Simulation summary

r2SCAN with spin–orbit coupling gives ZrMnNiAl5 [I4mm] a Ni orbital moment for magnetization along the c axis of 0.013 μB and a nickel orbital moment m_orb for S ∥ a of 0.017 μB.
r2SCAN with spin–orbit coupling predicts that Y2MnCo [R3m] has a cobalt orbital moment m_orb for S ∥ a of 0.023 μB.
r2SCAN with spin–orbit coupling gives FeRh4Ir4 [I4/mmm] a Fe orbital moment for magnetization along the c axis of 0.085 μB, a Rh orbital moment for magnetization along the c axis of 0.003 μB, an iron orbital moment m_orb for S ∥ a of 0.090 μB and a rhodium orbital moment m_orb for S ∥ a of -0.001 μB.
r2SCAN with spin–orbit coupling predicts that CaMgCo2Ge2 [P-3m1] has a cobalt orbital moment m_orb for S ∥ a of 0.068 μB.
r2SCAN with spin–orbit coupling gives LaMnNiGe2 [I-4m2] a Ni orbital moment for magnetization along the c axis of 0.023 μB and a nickel orbital moment m_orb for S ∥ a of 0.023 μB.
r2SCAN with spin–orbit coupling predicts that NbV2Ir3 [P4/mmm] has a Nb orbital moment for magnetization along the c axis of -0.002 μB, a V orbital moment for magnetization along the c axis of 0.055 μB and a vanadium orbital moment m_orb for S ∥ a of 0.014 μB.
r2SCAN with spin–orbit coupling gives C22H24CuN14O6 [P-1] a Cu orbital moment for magnetization along [0.14 0.05 1] of 0.020 μB and a Cu orbital moment for magnetization along [0.63 1 0.05] of 0.024 μB.
r2SCAN with spin–orbit coupling gives SrCuCrSe3 [Cmcm] an orbital moment μ_L of Cu for b-axis magnetisation of 0.003 μB and a copper orbital moment m_orb for S ∥ a of 0.002 μB.
r2SCAN with spin–orbit coupling predicts that HfV2Fe9 [R-3m] has a Hf orbital moment for magnetization along the c axis of -0.024 μB, a V orbital moment for magnetization along the c axis of -0.049 μB and a vanadium orbital moment m_orb for S ∥ a of -0.052 μB.
r2SCAN with spin–orbit coupling predicts that TiCrRuAl [F-43m] has a titanium orbital moment m_orb for S ∥ a of -0.009 μB and an aluminum orbital moment m_orb for S ∥ a of 0.002 μB.
r2SCAN with spin–orbit coupling predicts that Co2NiPdN [P4/mmm] has a nitrogen orbital moment m_orb for S ∥ a of 0.002 μB.
r2SCAN with spin–orbit coupling predicts that V5RhIr4 [P4/mmm] has a Rh orbital moment for magnetization along the c axis of 0.001 μB and a rhodium orbital moment m_orb for S ∥ a of 0.007 μB.
r2SCAN with spin–orbit coupling gives V5Cr4 [I4/mmm] a Cr orbital moment for magnetization along the c axis of -0.010 μB and a chromium orbital moment m_orb for S ∥ a of -0.009 μB.
r2SCAN with spin–orbit coupling gives LaCrF6 [R-3m] a Cr orbital moment for magnetization along the c axis of -0.024 μB and a Cr orbital moment for magnetization along [110] of -0.026 μB.
r2SCAN with spin–orbit coupling predicts that C26H18Br2Cl2CuN4O6S2 [P-1] has a Cu orbital moment for magnetization along [0.39 −0.36 1] of 0.017 μB and a Cu orbital moment for magnetization along [1 0.79 0] of 0.023 μB.
r2SCAN with spin–orbit coupling gives Ti2CoGa3 [P63/mmc] a Ti orbital moment for magnetization along the c axis of -0.001 μB, a Co orbital moment for magnetization along the c axis of 0.052 μB, a titanium orbital moment m_orb for S ∥ a of -0.007 μB and a cobalt orbital moment m_orb for S ∥ a of 0.047 μB.
r2SCAN with spin–orbit coupling predicts that CrTa2Se6 [C2/m] has an orbital moment μ_L of Ta for b-axis magnetisation of -0.009 μB.
r2SCAN with spin–orbit coupling predicts that TiFe2Pt [P4/mmm] has a Pt orbital moment for magnetization along the c axis of 0.045 μB and a platinum orbital moment m_orb for S ∥ a of 0.042 μB.
r2SCAN with spin–orbit coupling gives Zr2MnAu [P4/mmm] an Au orbital moment for magnetization along the c axis of 0.003 μB and a zirconium orbital moment m_orb for S ∥ a of -0.008 μB.
r2SCAN with spin–orbit coupling gives AgIrCl6 [C2] an Ag orbital moment for magnetization along [0.72 0 1] of 0.036 μB, an Ir orbital moment for magnetization along [0.72 0 1] of 0.144 μB, an orbital moment μ_L of Ag for b-axis magnetisation of 0.030 μB and an orbital moment μ_L of Ir for b-axis magnetisation of 0.142 μB.
r2SCAN with spin–orbit coupling predicts that Cr2CoRh [Pmmm] has an orbital moment μ_L of Co for b-axis magnetisation of 0.072 μB and an orbital moment μ_L of Rh for b-axis magnetisation of 0.018 μB.
r2SCAN with spin–orbit coupling gives CoMn2Ti2S8 [C2/m] an orbital moment μ_L of Co for b-axis magnetisation of 0.056 μB.
r2SCAN with spin–orbit coupling predicts that TiFeCo2 [P4/mmm] has a Co orbital moment for magnetization along the c axis of 0.049 μB and a cobalt orbital moment m_orb for S ∥ a of 0.048 μB.
r2SCAN with spin–orbit coupling predicts that VMn4Al3 [P4/mmm] has a V orbital moment for magnetization along the c axis of -0.021 μB and a vanadium orbital moment m_orb for S ∥ a of -0.020 μB.
r2SCAN with spin–orbit coupling gives CrFeRh2 [Pmmm] a chromium orbital moment m_orb for S ∥ a of 0.009 μB.
r2SCAN with spin–orbit coupling gives TaFeCo2 [P4/mmm] a Fe orbital moment for magnetization along the c axis of 0.058 μB, a Co orbital moment for magnetization along the c axis of 0.025 μB and a cobalt orbital moment m_orb for S ∥ a of 0.030 μB.
r2SCAN with spin–orbit coupling predicts that ordered CoPtGe0.5Si0.5 [P4mm] has a Ge orbital moment for magnetization along the c axis of 0.001 μB and a cobalt orbital moment m_orb for S ∥ a of 0.047 μB.
r2SCAN with spin–orbit coupling gives Fe2Se [Cmcm] a selenium orbital moment m_orb for S ∥ a of -0.006 μB.
r2SCAN with spin–orbit coupling predicts that Tl2SnVF6 [Pmmn] has a V orbital moment for magnetization along the c axis of -0.033 μB and a vanadium orbital moment m_orb for S ∥ a of -0.030 μB.
r2SCAN with spin–orbit coupling gives MoCoIr2 [Amm2] a cobalt orbital moment m_orb for S ∥ a of 0.054 μB.
r2SCAN with spin–orbit coupling predicts that NiPt9In2 [P4/mmm] has an orbital moment μ_L of Ni for b-axis magnetisation of 0.033 μB and a Ni orbital moment for magnetization along the c axis of 0.035 μB.
r2SCAN with spin–orbit coupling predicts that Co3GaGe2 [P6/mmm] has an orbital moment μ_L of Co for b-axis magnetisation of 0.040 μB, a Co orbital moment for magnetization along [210] of 0.031 μB and a Ga orbital moment for magnetization along [210] of 0.001 μB.